r2SCAN meta-GGA run on ScHfCoAs₂ (space group R3m, No. 160) finished: total spin moment = 0.00 μB/formula unit
PBE+U run on Cr3CoO6 (space group Pc) (remark: another spin order may be lower) finished: total spin moment = 3.0 μB/formula unit